DFT results

With DFT (r2SCAN), we obtain for PtIn (P2₁3, cubic) a formation energy of -0.53 eV/atom. With DFT (r2SCAN), we obtain for magnesium orthogermanate (Fd3̄m, cubic) a formation energy of -2.57 eV/atom. With DFT (PBEsol), we obtain for Sn₂GeSiO₈ (I4̄, tetragonal) a formation energy of -1.92 eV/atom. Calculations on K2MgZnF6 (Fm-3m) with DFT (r2SCAN) (remark: doubtful: it includes the strain energy of another functional's geometry) yield a formation energy of -3.19 eV/atom.